Calculated properties

| compound | symmetry | functional | remark | result |
|---|---|---|---|---|
| Sr2Co2As3 | C2/m | PBE | - | unit cell volume (28 atoms) 613.5 Å³ |
| GeSiC | I4$_1$md, tetragonal | HSE12 | - | unit cell volume 167.6 Å³; number of atoms in the cell 12; volume per atom 13.96 Å³ |
| AlGa$_3$Se$_2$S$_2$ | Pm, monoclinic | rVV10 | - | unit cell volume (8 atoms) 193.1 Å³; volume per atom 24.14 Å³ |
| Nb$_7$MoC$_4$ | P3m1, trigonal | r²SCAN | - | unit cell volume 166.8 Å³; number of atoms in the cell 12 |
| Bi$_2$RuO$_5$ | C2/c, monoclinic | r²SCAN+rVV10 | - | unit cell volume (32 atoms) 406.7 Å³ |
| SrCaCo$_2$O$_5$ | Pmmm, orthorhombic | r²SCAN | - | unit cell volume 107.1 Å³; number of formula units Z 1; volume per atom 11.90 Å³ |
| Co2ErB2 | No. 70 | PBE | - | unit cell volume 475.6 Å³; number of formula units Z 8 |
| AgZnSH | R$\bar{3}$m, rhombohedral | HSE06 | - | unit cell volume (hexagonal axes, 24 atoms) 381.2 Å³ |
| Ru3OsTe4Se4 | C2/m | PBEsol | - | unit cell volume 489.8 Å³; number of formula units Z 2 |
| Sr$_2$AlAu | Amm2, orthorhombic | PET-OMat-S (machine-learned potential) | - | unit cell volume 255.7 Å³; number of atoms in the cell 8 |
| Zr$_2$Pd | I4/mcm, tetragonal | r²SCAN | - | unit cell volume (Z = 4) 241.9 Å³ |
| Mg$_3$S$_2$Se | Immm, orthorhombic | rVV10 | - | unit cell volume 228.3 Å³; number of formula units Z 2; volume per atom 19.03 Å³ |
| YCoC$_2$ | Amm2, orthorhombic | r²SCAN | - | unit cell volume 95.44 Å³; number of formula units Z 2; volume per atom 11.93 Å³ |
| WC$_2$ | P6$_2$22, hexagonal | r²SCAN | - | unit cell volume 80.18 Å³; number of atoms in the cell 9 |
| TlAgTe$_2$ | I$\bar{4}$m2, tetragonal | revTPSS | - | unit cell volume 224.4 Å³; number of formula units Z 2 |
| NbVS$_4$ | Pbcm, orthorhombic | r²SCAN+rVV10 | - | unit cell volume (Z = 4) 448.3 Å³; volume per atom 18.68 Å³ |
| BaCuGa | Pnma, orthorhombic | r²SCAN | - | unit cell volume (12 atoms) 289.0 Å³ |
| ScS | P6$_3$/mmc, hexagonal | PET-OMat-S (machine-learned potential) | - | unit cell volume 72.78 Å³; number of atoms in the cell 4 |
| WMoRh$_2$ | I4/mmm, tetragonal | PET-OMAD-S (machine-learned potential) | - | unit cell volume (8 atoms) 114.6 Å³ |
| ZrTi$_3$C$_2$ | Pm, monoclinic | PBEsol | - | unit cell volume 83.04 Å³; number of atoms in the cell 6 |
| VCu | P2$_1$/m, monoclinic | r²SCAN | - | unit cell volume (Z = 2) 50.56 Å³ |
| diamond cubic Sn | - | r²SCAN | - | unit cell volume 283.3 Å³; number of atoms in the cell 8; volume per atom 35.42 Å³ |
| WO$_3$ | P4/nmm, tetragonal | PET-OMat-S (machine-learned potential) | doubtful | unit cell volume (8 atoms) 114.8 Å³ |
| FeVO$_4$ | P2$_1$/c, monoclinic | r²SCAN+U | - | unit cell volume 390.5 Å³; number of formula units Z 4; volume per atom 16.27 Å³ |